DFT results

Formula; Space group; Functional; Result
HoAu2; I4/mmm; revTPSS; "unit cell volume 119.6 Å³; number of formula units Z 2"
Ba3SbN; R3m; r²SCAN+rVV10; volume of the conventional unit cell (hexagonal axes, Z = 3) 492.0 Å³
NaAtO2F2; Cmcm; r2SCAN meta-GGA; "unit cell volume (Z = 4) 373.9 Å³; volume per atom 15.58 Å³"
ordered CdSiSb1.5As0.5; C2; HSE06 hybrid DFT; "unit cell volume 456.4 Å³; number of atoms in the cell 16; volume per atom 28.52 Å³"
ordered Ca0.5Sr0.5RuO3; Imm2; revPBE; "volume of the conventional unit cell 247.3 Å³; number of atoms in the cell 20"
NaScIrH6; F-43m; GGA-PBEsol; "volume of the unit cell (36 atoms) 311.0 Å³; volume per atom 8.640 Å³"
Ti2IrRh5; I4/mmm; GGA-PBEsol; "unit cell volume 220.6 Å³; number of atoms in the cell 16"
NiAgIn2; P-3m1; PET-OMat-S (machine-learned potential); "unit cell volume 83.17 Å³; number of formula units Z 1; volume per atom 20.79 Å³"
KInSe2; I-4m2; rev-vdW-DF2; "unit-cell volume 235.5 Å³; number of atoms in the cell 8"
BN; P3112; r²SCAN+D4; unit cell volume (Z = 3) 54.00 Å³
Cs3Co2O5; P212121; r²SCAN+U; "cell volume (40 atoms) 823.6 Å³; volume per atom 20.59 Å³"
TiTa; Cmmm; r2SCAN meta-GGA; unit cell volume (4 atoms) 70.11 Å³
Ti3TaSe6Te2; P2/m; r²SCAN+rVV10; "cell volume 280.9 Å³; number of atoms in the cell 12; volume per atom 23.41 Å³"
Rb2LiIrBr6; P-3m1; PET-OMAD-S (machine-learned potential); "volume of the unit cell 297.7 Å³; number of atoms in the cell 10"
SrMgAu; P4/nmm; r2SCAN meta-GGA; "unit-cell volume (6 atoms) 160.7 Å³; volume per atom 26.79 Å³"
RuPt2; C2/m; HSEsol; "volume of the unit cell 85.09 Å³; number of atoms in the cell 6"